* Dy3SbO3 [C2/m]: r2SCAN meta-GGA formation energy -3.16 eV per atom
* TaPd [P4/nmm, No. 129]: PBEsol+SOC formation energy -0.38 eV per atom